Crystal; Symmetry; Functional; Remark; Result
MgCaS2; R-3m; HSE06; -; total spin moment 0.00 μB per formula unit
FeMg2Br6; Fm-3m; PBEsol; another spin order may be lower; total spin moment 0.50 μB/formula unit
Al5IrNiCo2Ru; Amm2; PBEsol; -; magnetic moment 0.13 μB/formula unit
IrCr3Cd2S8; C2/m; r2SCAN; -; total moment μ_tot 0.00 μB per formula unit
Zn4CoY; R3m; r2SCAN; the magnetic order is undecided; magnetic moment 0.00 μB/formula unit
Zn3Rb2GeP4; C222; r2SCAN+rVV10; -; net magnetic moment per f.u. 0.00 μ_B
Cu3MnO4; Fmmm; r2SCAN; "doubtful; another spin order may be lower"; total spin moment 6.0 μB per formula unit
Mn4CaBa3O12; R32; r2SCAN; another spin order may be lower; magnetic moment per formula unit 12.30 μB
RuF2Br2; Cmmm; rVV10+SOC; not the ground state; total spin moment 1.98 μB per formula unit
Ca2V3Ag2O10; I4/mmm; r2SCAN; -; magnetic moment per formula unit 0.49 μB
Co3Si; Pm-3m; TPSS; -; magnetic moment 3.08 μB per formula unit
RhNiY2I; P-6m2; r2SCAN+rVV10; -; net moment 0.00 μB/formula unit
Hg3Tl2Te4; C2/c; r2SCAN; -; total spin moment per formula unit 0.00 μB
AuLaO2; P63/mmc; HSE06; -; total spin moment 0.00 μB per formula unit
Ti2RaCs8O9; P1; r2SCAN; -; net moment 0.00 μB/formula unit
CoFeMn2V2Ti2; P4mm; PBE; another spin order may be lower; total magnetic moment 0.71 μB per formula unit
Bi2Ge2Se5; P-3m1; vdW-DF-cx; -; total spin moment per formula unit 0.00 μB
Rb3Bi2NpSe6; C2/m; r2SCAN+rVV10; -; net magnetic moment 0.00 μB/formula unit
Bi7PbO8Cl8; I4mm; HSE06+D3; -; total magnetic moment per formula unit 0.00 μB
AgSbTe2; Fd-3m; r2SCAN; -; total spin moment 0.00 μB/formula unit
Co13YEu2C2; P6/mmm; PBE+U; -; total spin moment 0.07 μB/formula unit
NaNbO2F2; P21; r2SCANh; -; magnetic moment per formula unit 0.00 μB
Al2Ga3InMn6; Cm; r2SCAN; another spin order may be lower; magnetic moment per formula unit 17.30 μB
TcMgH8; P-1; r2SCAN; -; total spin moment per formula unit 0.00 μB
LiSrCoO3; P4/mmm; r2SCAN+U; -; total spin moment 0.52 μB/formula unit
Th2AsN2; I4/mmm; PBE; -; net magnetic moment 0.00 μB/formula unit
Cr2AlY6N3; C2/m; HSE06; not the ground state; magnetic moment 8.17 μB per formula unit
Li7MgTe2; R3m; r2SCAN+rVV10; -; magnetic moment per formula unit 0.00 μB
YMoFe; R-3m; r2SCAN; -; total magnetic moment 1.15 μB/formula unit
AlNiAc; P-62m; r2SCAN; -; magnetic moment 0.00 μB per formula unit
NiCo5O8; R3m; PBE+U; another spin order may be lower; net moment 0.99 μB/formula unit
wurtzite BSb; -; r2SCAN; -; total magnetic moment 0.00 μB/formula unit